DFT results

| Compound | Space group | Case | Method | Remark | Result |
|---|---|---|---|---|---|
| alpha-AlF3 | #167 | native Al interstitial (Al_{i}) | r2SCAN with HSE06 band edges | further charges may be stable | emission FWHM at 300 K for hole capture in charge state +2 1.09 eV |
| Ca2SnGeSe4 | #10 | - | HSE06 | - | computed electronic band gap 1.47 eV |
| Cu7In3 | P-1 | - | r2SCAN | - | resistivity × MFP, worst axis 20.6 ×10⁻¹⁶ Ω m² |
| CuC2N3 | #62 | - | PET-OMat-S (machine-learned potential) | doubtful: it relaxed to a cell whose proportions differ from the given one's by over 8% | V/N 18.7 A^3/atom |